First-principles data

crystal & symmetry & method & result \\
\hline
Al3As4In & P-43m, #215 & HSEsol & unit-cell volume (8 atoms) 189.4 Å³; volume per atom 23.67 Å³ \\
alpha-tellurium(I) iodide & - & r²SCAN+rVV10 & cell volume (16 atoms) 624.2 Å³ \\
HO & P41212 & r²SCAN+D3(BJ) & cell volume V (Z = 8) 115.8 Å³; volume per atom 7.236 Å³ \\
BaCaF6Mn & Aea2, #41 & PBE+U & unit-cell volume (Z = 4) 568.4 Å³; volume per atom 15.79 Å³ \\
CPbY3 & Pm-3m, #221 & N12 & unit-cell volume (5 atoms) 114.4 Å³ \\
GaInO6Te & P321, #150 & r2SCAN meta-GGA & unit cell volume 302.9 Å³; number of formula units Z 3 \\
Fe3SiU2 & P6_3/mmc, #194 & r2SCAN meta-GGA & unit cell volume 179.6 Å³; number of formula units Z 2 \\
Te2SeSO8 & Cm & HSE06 hybrid DFT & unit-cell volume 379.2 Å³; number of formula units Z 2 \\